DFT results

According to r2SCAN+rVV10, a-Ge0.48Se0.15S0.37 (remark: a learned potential made the glass) has a density of 3.91 g/cm³.